Calculated properties

Within r2SCAN+rVV10, WMo₂Te₂Se₂S₂ (No. 156) is found to have a mean Bader charge on tungsten atoms of 1.50 e, a mean Bader charge on molybdenum atoms of 0.83 e, a mean Bader charge on tellurium atoms of -0.28 e, a mean Bader charge on selenium atoms of -0.54 e and a mean Bader charge on sulfur atoms of -0.76 e.